{"formula": "TaBiV2O10", "sg": "Amm2", "xc": "PET-OMat-S (machine-learned potential)", "lowest optical phonon frequency at Γ (imaginary shown as negative) [cm^-1]": -59.74}
{"formula": "trigonal Ba3 Fe2 Ru1 S9", "sg": "P-3m1, trigonal", "xc": "HSE06 hybrid DFT", "net spin moment [Bohr magnetons per atom]": 0.9}
{"formula": "triclinic I8 Rb1 Tl2 U1", "sg": "P-1, triclinic", "xc": "r2SCAN+U", "nearest-neighbour bond length d(U–I) [angstrom]": 2.91, "nearest-neighbour bond length d(Tl–I) [angstrom]": 3.20, "nearest-neighbour bond length d(Rb–I) [angstrom]": 3.70}
{"formula": "tetragonal B2 La3 N3 Pd2", "sg": "I4/mmm, tetragonal", "xc": "r2SCAN meta-GGA", "ρ × λ (worst axis) [×10⁻¹⁶ Ω m²]": 31.1}
{"formula": "NiGa2GeO6", "sg": "C2/c", "xc": "r2SCAN+U", "[10−1]-direction electron mass [m₀]": 0.28, "electron effective mass at 27° from the normal to the ab plane [m₀]": 0.30, "effective electron mass in the b direction [m₀]": 0.32}
{"formula": "rhombohedral Al1 In1 Mg1 O4", "sg": "R3m, rhombohedral", "case": "uniaxial strain ε = -1% along [0001]", "xc": "DFT (PBEsol)", "energy relative to the unstrained structure [meV per atom]": 0.770, "σ (uniaxial, tension positive) [GPa]": -2.024}
{"formula": "tetragonal Hf1 N1 V1", "sg": "P4/nmm, tetragonal", "xc": "r2SCAN meta-GGA", "zz component of the Hf electric-field-gradient tensor in its principal axis system [×10²¹ V/m²]": -6.50, "(Vxx − Vyy)/Vzz at the Hf site": 0.00, "magnitude of the Hf quadrupole coupling constant [MHz]": 530, "position of the highest-frequency peak in the hafnium NQR spectrum [MHz]": 114, "zz component of the V electric-field-gradient tensor in its principal axis system [×10²¹ V/m²]": 0.36, "(Vxx − Vyy)/Vzz at the V site": 0.00}
{"formula": "WRu5Si4", "sg": "P4/mmm", "xc": "PET-MAD-S 1.6 (machine-learned potential)", "bulk elastic modulus [GPa]": 239}
{"formula": "monoclinic Co1 Si2 Zr2", "sg": "C2/m, monoclinic", "xc": "r2SCAN meta-GGA", "lowest optical phonon frequency at Γ (imaginary shown as negative) [cm^-1]": 127.5}
{"formula": "monoclinic I4 In1 Y1", "sg": "C2/m, monoclinic", "xc": "HSE06 hybrid DFT", "calculated single-layer band gap [eV]": 2.05}
{"formula": "orthorhombic Mn2 Si3 Y1", "sg": "Cmcm, orthorhombic", "xc": "r2SCAN meta-GGA", "mean Y Bader volume [Å³]": 15.6, "mean Mn Bader volume [Å³]": 12.4, "mean Si Bader volume [Å³]": 16.7}
{"formula": "monoclinic La5 Nb2 O12", "sg": "C2/m, monoclinic", "case": "uniaxially strained by +2.25% along [100], zero transverse strain", "xc": "vdW-DF-cx", "calculated energy band gap [eV]": 0.0}
{"formula": "monoclinic Hf2 Si4 W3", "sg": "P21/c, monoclinic", "xc": "r2SCAN meta-GGA", "DOS at the Fermi level (SOC included) [per eV per atom]": 0.51, "cohesive energy with SOC [eV/atom]": 6.43}
{"formula": "trigonal Ni2 Ru5 Si4", "sg": "P3m1, trigonal", "case": "in the Ru5Ni2Ge4 lattice", "xc": "DFT (PBEsol)", "net spin moment [Bohr magnetons per atom]": 0.0}
{"formula": "triclinic C7H8O2Se", "sg": "P-1, triclinic", "xc": "HSE06+D3", "volume [Å3/atom]": 10}
{"formula": "hexagonal Ca3Mn(SO4)2(OH)6·3H2O", "sg": "P63/mmc, hexagonal", "xc": "r2SCAN+U", "Pugh's ductility index (B/G)": 1.84, "longitudinal elastic wave velocity (vl) [km/s]": 6.17, "shear sound velocity [km/s]": 3.47, "Debye velocity [km/s]": 3.86, "Debye temperature (ΘD) [K]": 540, "minimum lattice thermal conductivity [W/m·K]": 1.6}
{"formula": "rhombohedral Au1 Bi1 La1", "sg": "R-3m, rhombohedral", "xc": "r2SCAN+rVV10", "mean La Bader volume [Å³]": 24.0, "mean Au Bader volume [Å³]": 25.8, "mean Bi Bader volume [Å³]": 37.0}
{"formula": "monoclinic Fe1 Ru1 Sb4", "sg": "P2/m, monoclinic", "xc": "r2SCAN meta-GGA", "zz component of the Fe electric-field-gradient tensor in its principal axis system [×10²¹ V/m²]": -7.96, "(Vxx − Vyy)/Vzz at the Fe site": 0.55, "zz component of the Ru electric-field-gradient tensor in its principal axis system [×10²¹ V/m²]": 13.1, "(Vxx − Vyy)/Vzz at the Ru site": 0.76, "magnitude of the Ru quadrupole coupling constant [MHz]": 145, "position of the highest-frequency peak in the ruthenium NQR spectrum [MHz]": 39.9}
{"formula": "tetragonal B12 Ca1 Mg1", "sg": "P4/mmm, tetragonal", "xc": "r2SCAN meta-GGA", "volume [Å3/atom]": 10}
{"formula": "monoclinic K2 Na2 O6 Os1", "sg": "C2/m, monoclinic", "xc": "r2SCAN meta-GGA", "E above hull [meV per atom]": 24, "cohesive energy [eV/atom]": 4.18, "density [g/cm³]": 4.10, "formation energy E_f calculated with spin–orbit coupling (SOC) [eV/atom]": -1.541}
{"formula": "monoclinic Co3 N3 Ti4 Y2", "sg": "C2/c, monoclinic", "xc": "r2SCAN meta-GGA", "mean Y Bader volume [Å³]": 13.9, "mean Ti Bader volume [Å³]": 9.6, "mean Co Bader volume [Å³]": 18.7, "mean N Bader volume [Å³]": 12.2}
{"formula": "orthorhombic Eu1 Ni1 Si2", "sg": "Cmcm, orthorhombic", "case": "(110) surface, terminated by Eu over Si", "xc": "r2SCAN meta-GGA", "change in distance of the outermost Eu atoms from the slab midplane on relaxation [angstrom]": 0.01}
{"formula": "trigonal Al1 Ba3 Fe2 O9", "sg": "P-3m1, trigonal", "xc": "r2SCAN+U", "zz component of the Fe electric-field-gradient tensor in its principal axis system [×10²¹ V/m²]": 0.31, "(Vxx − Vyy)/Vzz at the Fe site": 0.00, "zz component of the Al electric-field-gradient tensor in its principal axis system [×10²¹ V/m²]": 0.03}
{"formula": "tetragonal Cr1 F6 In3", "sg": "P4/mnc, tetragonal", "xc": "r2SCAN+U", "nearest-neighbour bond length d(Cr–F) [angstrom]": 1.92, "nearest-neighbour bond length d(In–F) [angstrom]": 2.62}
{"formula": "VPd", "sg": "Pmma", "case": "+1.5% uniaxial strain along [100]", "xc": "HSE06 hybrid DFT", "lowest optical phonon frequency at Γ (imaginary shown as negative) [cm^-1]": -203.4}
{"formula": "Y4Rh7Bi6", "sg": "Im-3m", "xc": "r2SCAN meta-GGA", "interband part of Im ε(ω) at a photon energy of 3 eV": 12, "interband part of Im ε(ω) at a photon energy of 5 eV": 10}
{"formula": "Ba3GaSn3", "sg": "C2/m", "xc": "r2SCAN meta-GGA", "elastic stiffness constant C46 [GPa]": -1.1}
{"formula": "MgCdSe2", "sg": "Pc", "xc": "r2SCAN+rVV10 shifted to the HSE06 gap", "calculated excess of the optical onset over the energy gap [eV]": 0.07, "direct optical absorption onset E_onset at 10 μm⁻¹ [eV]": 3.47, "absorption coefficient at 589 nm from direct transitions [per μm]": 0.00, "maximum theoretical PV efficiency for a 0.5-micrometer-thick absorber (direct absorption only) [%]": 16.1}
{"formula": "monoclinic Nb1 Ta4 V1", "sg": "C2/m, monoclinic", "xc": "r2SCAN meta-GGA", "Ta 5d contribution to N(EF) in states per eV per Ta atom": 0.89, "Nb 4d contribution to N(EF) in states per eV per Nb atom": 0.92, "V 3d contribution to N(EF) in states per eV per V atom": 1.02}
{"formula": "monoclinic Au1 Bi1 O6 Sr2", "sg": "C2/m, monoclinic", "case": "-0.8% (010) biaxial strain", "xc": "r2SCAN+D3(BJ)-ATM", "mean clamped-ion dielectric constant": 4.960, "n∞ (orientational average)": 2.227}
{"formula": "triclinic Cd1 Ge2 O5", "sg": "P-1, triclinic", "xc": "AMSET without the carriers' screening of phonons (r2SCAN's bands fitted to HSE06's, with spin-orbit coupling)", "AMSET-calculated hole mobility μh at 600 K [cm² V⁻¹ s⁻¹]": 0.0, "maximum p-type power factor at 600 K from AMSET [μW/(cm K²)]": 1.1, "Seebeck coefficient calculated with AMSET at 600 K and a hole concentration of 10¹⁹ cm⁻³ [uV/K]": 564, "maximum p-type thermoelectric figure of merit at 600 K (assumed κL)": 0.07, "hole mobility μh at 600 K along the second-highest-mobility axis (AMSET) [cm² V⁻¹ s⁻¹]": 0.0, "1/τ_POP (holes, pure crystal, 600 K) [per ps]": 888.2}
{"formula": "orthorhombic Ag2 Au1 Sc1", "sg": "Pmmn, orthorhombic", "xc": "r2SCAN meta-GGA", "DOS at the Fermi level (SOC included) [per eV per atom]": 0.39}